At the r²SCAN level, Cu2BS3 in Cc shows a stiffness coefficient c11 of 170 GPa, a stiffness coefficient c12 of 79.4 GPa, a stiffness coefficient c13 of 66.5 GPa, a stiffness coefficient c22 of 192 GPa, a stiffness coefficient c23 of 56.6 GPa and a stiffness coefficient c33 of 183 GPa.